r²SCAN+rVV10 run on ZnY6Sb2 in P-62m finished: magnetisation = 0.28 T, spin polarisation at Fermi level = 34 %